Calculated properties

Compound	Space group	Functional	Remark	Result
Be2GeSiAs4	I-4	r2SCAN	-	total magnetic moment per atom 0.0 μB per atom
amorphous Si42C40H18 (2.102 g/cm3)	-	r2SCAN+rVV10	a learned potential made the glass	modulus of elasticity 135.878 GPa; bond length averaged over all bonds 1.921 angstrom; formation energy per atom 0.163 eV/atom; mean normal stress (positive in compression) -6.469 GPa